Computed values

Task: estimate the r2SCAN result for hexagonal LaSF (lanthanum fluoride sulfide) (space group P6_3/mmc).
Answer: highest longitudinal-optic (LO) polar mode frequency 403 1/cm